DFT results

DFT (r2SCAN) predicts that YCoCuGe2 in I-4m2 has an unscreened Drude plasma frequency ħω_p of 4.45 eV, a lowest principal unscreened plasma frequency of 4.25 eV, an energy of the lowest-lying plasmon of 16.22 eV, a localised surface plasmon Q factor (−ε1/ε2) for 633 nm light of 0.05, a percentage of solar radiation absorbed by an opaque slab of 47 % and a luminous transmittance of a 10 nm thick film of 31 %.
DFT (r2SCAN) gives LaIr₂Zn₉ in I4₁/amd, tetragonal a mean atoms-in-molecules (AIM) basin volume for La of 22.4 Å^3, a mean atoms-in-molecules (AIM) basin volume for Ir of 21.5 Å^3 and a mean atoms-in-molecules (AIM) basin volume for Zn of 13.9 Å^3.
DFT (r2SCAN) gives SrZrSiO₅ in C2/c, monoclinic a K0 of 119 GPa.
DFT (r2SCAN) gives Ag₅Al₃ in C2/m, monoclinic an electron–phonon coupling constant λ of 0.28, a percentage of the electron-phonon coupling constant λ from the three lowest branches of 25 %, a SC transition temperature (Tc) of 0.00 K, a Tc^aniso of 0.00 K, a γ (with electron-phonon mass enhancement) of 5.7 mJ/(K² mol of formula units) and a sum of the spin-up and spin-down DOS at the Fermi energy of 0.24 per eV per atom.
DFT (r2SCAN) gives SrIrIn₃Ga in Pmma, orthorhombic an E_form of -0.47 eV atom⁻¹.
DFT (r2SCAN) predicts that Tb₂SiO₄Se in Pbcm, orthorhombic (300 K) has an a-axis lattice thermal conductivity of 2.5 W/mK, a lattice thermal conductivity along the b axis of 3.9 W/mK and a lattice thermal conductivity along the c axis of 2.2 W/mK.
r²SCAN+rVV10 with HSE06 band edges gives the point defect Oᵢ in O1-nickel dioxide in P3̄m1, trigonal (chemical potential limit: equilibrium with host decomposition phases) (remark: further charges may be stable) a formation energy at the VBM for charge state 0 of 1.63 eV and a formation energy at the VBM for charge state -1 of 4.29 eV.
DFT (r2SCAN) gives Ca4N2HBr in R-3m an energy separation between the two highest valence bands of 0.00 eV.